Calculated properties

According to r2SCAN+rVV10, BiLaOS₂ in P2₁/m has a density of 6.22 g/cm³, an energy above competing phases of -6 meV/atom and a cohesive energy of 5.14 eV/atom. At the DFT-r2SCAN level, Pt₄IrRh₄ in I4/mmm shows a states at Fermi level with spin-orbit coupling of 1.52 per eV per atom and a cohesive energy with spin-orbit coupling of 5.33 eV/atom. At the DFT-r2SCAN level, Ga₂InMg₃Gd₃ in P6̄2m shows a field gradient Vzz (Gd) of 12.6 ×10²¹ V/m², a field gradient's asymmetry (Gd) of 0.96, a quadrupole coupling size (Gd) of 388 MHz, a highest NQR line (Gd) of 222 MHz, a field gradient Vzz (Mg) of -0.24 ×10²¹ V/m² and a field gradient's asymmetry (Mg) of 0.87. At the DFT-r2SCAN level, Ba2Ta2O7 in Imma (+1.2% shear strain between [001] and [010]) (remark: without LO-TO splitting) shows a highest zone-center phonon frequency of 850 cm⁻¹.